First-principles data

Within DFT-PBEsol, triclinic Bi$_{3}$Sb$_{5}$O$_{14}$ (No. 1) is found to have a unit-cell volume (Z = 1) of 330.4 Å³.
AcCuSb2 (P4/nmm) was studied in r2SCAN+rVV10, where its unit-cell volume (Z = 2) equals 212.5 Å³.
Within PET-OMat-S (machine-learned potential), Co2NiAl (I4/mmm) is found to have a unit-cell volume (8 atoms) of 90.66 Å³.
tetragonal Th$_{2}$AsP (No. 123) was studied in r2SCAN+D4, where its unit-cell volume equals 92.77 Å³ and its number of atoms in the cell equals 4.
Within DFT (r2SCAN), CdZnO2 (C222) is found to have a unit-cell volume (24 atoms) of 331.9 Å³.
tetragonal ZrNb$_{2}$N (No. 129) was studied in DFT (r2SCAN), where its unit-cell volume equals 123.0 Å³ and its number of atoms in the cell equals 8.
Within DFT (LDA), tetragonal PdBiSb (No. 139) is found to have a unit-cell volume (Z = 4) of 288.5 Å³.
Within hybrid DFT (HSE06), Pb3Si5 (Cm) is found to have a unit-cell volume of 426.0 Å³ and a number of formula units Z of 2.